Simulation summary

PBE predicts that Fe2Co3Au3 (P-4m2) has a unit-cell volume of 111.0 Å³ and a number of formula units Z of 1.
Stillinger-Weber (force field) gives Zn3SSe2 (P3m1) a unit-cell volume (6 atoms) of 131.1 Å³.
MACE-MPA-0 (machine-learned potential) gives ZrSn3O8 (I-42m) a unit-cell volume of 285.8 Å³, a number of atoms in the cell of 24 and a volume per atom of 11.91 Å³.
PET-MAD-S 1.6 (machine-learned potential) predicts that SiRuGe (P4/nmm) has a unit-cell volume (6 atoms) of 90.76 Å³.
PBE+U predicts that InNiF4 (Pbcn) has a unit-cell volume (24 atoms) of 345.4 Å³.
SOGGA11 predicts that VIr (P21/m) has a unit-cell volume of 56.84 Å³, a number of formula units Z of 2 and a volume per atom of 14.21 Å³.
r2SCAN predicts that NbTi2C2Si (P-6m2) has a unit-cell volume of 147.9 Å³ and a number of atoms in the cell of 12.
PET-MAD-S 1.6+D3(BJ) (machine-learned potential) predicts that NaBiS2 (Cmmm) has a unit-cell volume (32 atoms) of 746.3 Å³ and a volume per atom of 23.32 Å³.